First-principles data

Formula & Symmetry & Case & Theory & Remark & Result \\
\hline
B2Fe5Y & Immm, no. 71 & - & r2SCAN & - & elastic constant (C44) 90.2 GPa; elastic constant (C55) 159 GPa; elastic constant (C66) 142 GPa \\
CaWO4(001) (scheelite type) with a Zn(0001) overlayer & - & - & r2SCAN+rVV10 & - & spacing 2.71 Å \\
BaF6Ru & P-1, no. 2 & - & HSE06 & - & theoretical band gap 2.41 eV \\
F6InSnV & P1, no. 1 & - & HSE06 & - & electronic permittivity 3.22; refractive index 1.79; birefringence 0.109; reflectance below the gap 0.081; electronic polarisability 14.3 Å³ per formula unit \\
(CH4)2(S6) & P-3, no. 147 & - & HSE06 & - & theoretical band gap 3.26 eV \\
In4Se3 & Pnnm, no. 58 & - & r2SCAN & - & density 5.77 g/cm³; energy above competing phases 18 meV/atom; cohesive energy 3.02 eV/atom \\
S6UZr2 & P-31m, no. 162 & - & r2SCAN+rVV10 & - & nearest neighbours (Zr–S) 2.58 Å; nearest neighbours (U–S) 2.68 Å \\
V6WMn & Cmmm & - & PET-OMat-S (machine-learned potential) & - & lowest optical phonon at the zone centre (negative if imaginary) 126.5 cm⁻¹ \\
TiAlN2 & I-42d & Ga substituting for Al, 1 in 8 & r2SCAN & - & substitution energy 2.05 eV \\
Au4BaMg2Y & R-3m, no. 166 & - & r2SCAN & - & field gradient Vzz (Ba) -9.08 ×10²¹ V/m²; field gradient's asymmetry (Ba) 0.00; quadrupole coupling size (Ba) 51.8 MHz; highest NQR line (Ba) 25.9 MHz; field gradient Vzz (Y) -3.12 ×10²¹ V/m²; field gradient's asymmetry (Y) 0.00 \\
Br6CuHfLi & R3, no. 146 & - & SCAN & doubtful: it includes the strain energy of another functional's geometry & energy of mixing from Cu2HfBr6 and Li2HfBr6 in the R-3 structure 3.088 meV/atom \\
Hf2Ir3V & R-3m, no. 166 & - & r2SCAN & - & field gradient Vzz (Hf) 3.09 ×10²¹ V/m²; field gradient's asymmetry (Hf) 0.00; quadrupole coupling size (Hf) 252 MHz; highest NQR line (Hf) 53.9 MHz; field gradient Vzz (V) -3.22 ×10²¹ V/m²; field gradient's asymmetry (V) 0.00 \\
Gd2Ge2In & P4/mbm, no. 127 & - & r2SCAN & - & theoretical band gap 0.00 eV \\
N14P8Sr & Cmcm, no. 63 & at 600 K & r2SCAN & - & frequency below which heat is carried (50%) 174 cm-1; frequency below which heat is carried (90%) 432 cm-1 \\
Co3Ta2 & Fdd2, no. 43 & - & r2SCAN & - & mean Bader basin volume (Ta) 13.6 Å³; mean Bader basin volume (Co) 12.8 Å³ \\
ScTc3W2 & P4/mmm, no. 123 & - & r2SCAN & - & mean Bader basin volume (Sc) 10.1 Å³; mean Bader basin volume (W) 14.9 Å³; mean Bader basin volume (Tc) 18.1 Å³ \\
Ag2As2BaCa & P-3m1, no. 164 & substitutional lead impurity at the silver site, 1 in 8 & r2SCAN & - & substitution energy 1.50 eV \\
AgRuScY & P4mm, no. 99 & - & HSE06 & - & lowest optical phonon at the zone centre (negative if imaginary) 91.43 cm⁻¹ \\
Ce2O2Po & I4/mmm, no. 139 & - & r2SCAN & One compound that might be among its lowest competing phases, Ce5Po3 (structure by analogy, space group Pnma, with 32 atoms in its primitive cell), went uncalculated, so the energy above the hull may be too low & energy above hull 0.0 meV/atom \\
Si3N4(0001) [P6_3/m] deposited on PbSe(111) [Fm-3m], coincidence cell 2 & - & - & r2SCAN+rVV10 with HSE06 band edges & - & valence offset (film less substrate) -1.04 eV; conduction offset (film less substrate) 4.44 eV \\
corundum-type In2O3 & R-3c & Cr on In's site & r2SCAN with HSE06 band edges & - & emission width at 300 K (electron capture at charge +2) 0.61 eV \\
K2SbAsF10 & P-1 & - & r2SCAN+rVV10 & - & energy of formation -2.70 eV per atom \\
Ba3FeO9Ru2 & P6_3/mmc, no. 194 & at 600 K & r2SCAN+U & - & cubic forces at classical thermal displacements percent of harmonic 25; four phonon percent of heat carrying phonons scattering 10; tunnelling percent of conductivity 24 \\
Cu2SnTe3 & Imm2, no. 44 & - & r2SCAN+rVV10 & - & colour CIELAB (L*) 65; colour CIELAB (a*) -3; colour CIELAB (b*) -5; colour CIELAB (C*) 6 \\
Cu5SiZn & Cmcm, no. 63 & - & r2SCAN & - & interband ε2 (0.5 eV) 43; interband ε2 (0.75 eV) 30; interband ε2 (1 eV) 46; interband ε2 (1.25 eV) 37; interband ε2 (1.5 eV) 26; interband ε2 (2 eV) 22 \\
Mg6O8Sn & Fm-3m, no. 225 & - & r2SCAN & - & mean phonon frequency (Mg) 320 cm-1; mean phonon frequency (Sn) 239 cm-1; mean phonon frequency (O) 444 cm-1 \\
B4Co3Fe & Pm, no. 6 & - & r2SCAN & - & elastic constant (C11) 505 GPa; elastic constant (C12) 204 GPa; elastic constant (C13) 198 GPa; elastic constant (C22) 500 GPa; elastic constant (C23) 226 GPa; elastic constant (C33) 405 GPa \\
Ir2Mo5Nb & P-4m2, no. 115 & - & vdW-DF & - & density of states within about 0.2 eV of the Fermi level 1.176 states/eV per atom \\
C12H12N4O7 & P2_1, no. 4 & - & r2SCAN+rVV10 & - & energy above hull 376 meV/atom; cohesive energy 4.84 eV/atom; density 1.67 g/cm³ \\
InP(110) [F-43m] deposited on CuInSe2(110) [I-42d] & - & - & HSE06 & - & valence offset (film less substrate) -0.23 eV \\
Cs3In2P3 & P21/m & - & r2SCAN+rVV10 & - & field gradient Vzz (In) -10.6 ×10²¹ V/m²; field gradient's asymmetry (In) 0.75; quadrupole coupling size (In) 198 MHz; highest NQR line (In) 31.5 MHz \\
FO3Tc & P2_1/c, no. 14 & - & r2SCAN + SOC & - & valence spin splitting 0.00 meV; valence spin splitting coefficient α 0.00 eV Å; conduction spin splitting 0.00 meV; conduction spin splitting coefficient α 0.00 eV Å \\